Computed values

[GGA-PBEsol] Cs3TaS2Se2 (space group Fmm2): calculated band gap = 2.49 eV
[GGA-PBEsol] SrRh2P2 (space group I4/mmm), on the lattice of BaRh2P2: calculated band gap = 0.00 eV